Simulation summary

r2SCAN run on RhTi2Si2 (P4/mbm, tetragonal) finished: intensity reflection coefficient at 450 nm = 53 %, intensity reflection coefficient at 550 nm = 52 %, intensity reflection coefficient at 633 nm = 51 %, intensity reflection coefficient at 650 nm = 51 %
r2SCAN run on AlGa3Au4Y2 (P-4m2, tetragonal) finished: intensity reflection coefficient at 450 nm = 47 %, intensity reflection coefficient at 550 nm = 49 %, intensity reflection coefficient at 633 nm = 56 %, intensity reflection coefficient at 650 nm = 59 %
r2SCAN run on Al2Zn4Ag (R-3m, rhombohedral) finished: intensity reflection coefficient at 450 nm = 90 %, intensity reflection coefficient at 550 nm = 89 %, intensity reflection coefficient at 633 nm = 89 %, intensity reflection coefficient at 650 nm = 88 %
r2SCAN+rVV10 run on Bi3Te2Se2 (C2/m, monoclinic) finished: intensity reflection coefficient at 450 nm = 63 %, intensity reflection coefficient at 550 nm = 58 %, intensity reflection coefficient at 633 nm = 51 %, intensity reflection coefficient at 650 nm = 50 %
r2SCAN run on Ga2MgSc3 (P-3m1, trigonal) finished: intensity reflection coefficient at 450 nm = 56 %, intensity reflection coefficient at 550 nm = 56 %, intensity reflection coefficient at 633 nm = 57 %, intensity reflection coefficient at 650 nm = 57 %
r2SCAN run on antiperovskite PdMn3N (Pm-3m, cubic) finished: intensity reflection coefficient at 450 nm = 41 %, intensity reflection coefficient at 550 nm = 47 %, intensity reflection coefficient at 633 nm = 46 %, intensity reflection coefficient at 650 nm = 46 %
r2SCAN run on CaPt6Ga4 (P-6m2) finished: intensity reflection coefficient at 450 nm = 54 %, intensity reflection coefficient at 550 nm = 53 %, intensity reflection coefficient at 633 nm = 56 %, intensity reflection coefficient at 650 nm = 57 %
r2SCAN run on InY2La (Immm, orthorhombic) finished: intensity reflection coefficient at 450 nm = 53 %, intensity reflection coefficient at 550 nm = 55 %, intensity reflection coefficient at 633 nm = 57 %, intensity reflection coefficient at 650 nm = 57 %
r2SCAN run on AgNi2Sc6 (Immm, orthorhombic) finished: intensity reflection coefficient at 450 nm = 49 %, intensity reflection coefficient at 550 nm = 52 %, intensity reflection coefficient at 633 nm = 52 %, intensity reflection coefficient at 650 nm = 53 %
r2SCAN run on Mg3Ir4Ge4 (Immm) finished: intensity reflection coefficient at 450 nm = 45 %, intensity reflection coefficient at 550 nm = 47 %, intensity reflection coefficient at 633 nm = 52 %, intensity reflection coefficient at 650 nm = 53 %
r2SCAN run on Hf2Zr2O (P4/mmm) finished: intensity reflection coefficient at 450 nm = 59 %, intensity reflection coefficient at 550 nm = 61 %, intensity reflection coefficient at 633 nm = 58 %, intensity reflection coefficient at 650 nm = 57 %
r2SCAN run on Ti4W2C3P3 (C2/c) finished: intensity reflection coefficient at 450 nm = 48 %, intensity reflection coefficient at 550 nm = 50 %, intensity reflection coefficient at 633 nm = 52 %, intensity reflection coefficient at 650 nm = 52 %
r2SCAN run on L12 ZrIr3 (Pm-3m) finished: intensity reflection coefficient at 450 nm = 54 %, intensity reflection coefficient at 550 nm = 47 %, intensity reflection coefficient at 633 nm = 53 %, intensity reflection coefficient at 650 nm = 53 %
r2SCAN run on In4Ca9H (I4/m, tetragonal) finished: intensity reflection coefficient at 450 nm = 49 %, intensity reflection coefficient at 550 nm = 54 %, intensity reflection coefficient at 633 nm = 59 %, intensity reflection coefficient at 650 nm = 59 %
r2SCAN run on Sr2In3Ga (Cm) finished: intensity reflection coefficient at 450 nm = 63 %, intensity reflection coefficient at 550 nm = 64 %, intensity reflection coefficient at 633 nm = 58 %, intensity reflection coefficient at 650 nm = 57 %
r2SCAN run on Ba8Au3In2 (Cmmm) finished: intensity reflection coefficient at 450 nm = 34 %, intensity reflection coefficient at 550 nm = 36 %, intensity reflection coefficient at 633 nm = 41 %, intensity reflection coefficient at 650 nm = 46 %